We ran r2SCAN on HfNi$_3$ (Pm$\bar{3}$m) (same cell size and shape as HfIr$_3$) and found that its lowest optical phonon frequency at Γ (imaginary shown as negative) is 100.0 cm-1.
When Mn$_2$CoIn (F$\bar{4}$3m) (under biaxial strain of -1.5% in the (111) plane, other dimensions fixed) is calculated with CHGNet 0.3.0 (machine-learned potential) (remark: not the ground state), the lowest optical phonon frequency at Γ (imaginary shown as negative) is 139.0 cm-1.
When ordered BaS$_{0.75}$Se$_{0.25}$ (Pm$\bar{3}$m) is calculated with PET-MAD-S 1.6+D3(BJ) (machine-learned potential), the lowest optical phonon frequency at Γ (imaginary shown as negative) is 62.78 cm-1, the mean phonon thermal conductivity κ$_{ph}$ at a temperature of 300 K is 7.879 W/m-K and the mean phonon thermal conductivity κ$_{ph}$ at 300 K, excluding phonon-isotope scattering is 7.929 W/m-K.
We ran N12 on Mg$_2$ZnC$_3$N$_6$ (C2/m) (at p = 16 GPa) and found that its lowest optical phonon frequency at Γ (imaginary shown as negative) is 154.6 cm-1.
We ran PBEsol on ZrNbMo (I4mm) and found that its lowest optical phonon frequency at Γ (imaginary shown as negative) is 136.4 cm-1.
When Sc2Si2Se7 (C2/m) is calculated with PBEsol, the lowest optical phonon frequency at Γ (imaginary shown as negative) is -125.7 cm-1.
When NaMg$_2$AlSe$_4$ (I$\bar{4}$2m) is calculated with PBEsol, the lowest optical phonon frequency at Γ (imaginary shown as negative) is 63.04 cm-1, the average high-frequency dielectric constant is 4.762, the mean phonon thermal conductivity κ$_{ph}$ at a temperature of 300 K is 2.818 W/m-K, the phonon thermal conductivity κ$_{ph}$ in the plane normal to c at 300 K is 2.980 W/m-K, the lattice contribution to the c-axis thermal conductivity at 300 K is 2.495 W/m-K and the mean phonon thermal conductivity κ$_{ph}$ at 300 K, excluding phonon-isotope scattering is 2.858 W/m-K.
We ran HSEsol on Ca2ScRuO6 (Fm-3m) (remark: not the ground state) and found that its lowest optical phonon frequency at Γ (imaginary shown as negative) is -224.7 cm-1.
When La3CuSnSe7 (P63) is calculated with r2SCAN, the lowest optical phonon frequency at Γ (imaginary shown as negative) is 38.38 cm-1, the average high-frequency dielectric constant is 7.953 and the polarization-averaged long-wavelength refractive index is 2.820.
We ran r2SCAN on FrLuTe$_2$ (P6$_3$/mmc) and found that its lowest optical phonon frequency at Γ (imaginary shown as negative) is 24.76 cm-1, its average high-frequency dielectric constant is 6.044, its polarization-averaged long-wavelength refractive index is 2.458 and its optical anisotropy Δn (n$_e$ − n$_o$) is -0.181.
We ran MACE-MPA-0 (machine-learned potential) on Au3AgZn4 (R-3m) (at 20 GPa) and found that its lowest optical phonon frequency at Γ (imaginary shown as negative) is 60.45 cm-1.
We ran rVV10 on 1T-palladium ditelluride and found that its lowest optical phonon frequency at Γ (imaginary shown as negative) is 68.62 cm-1.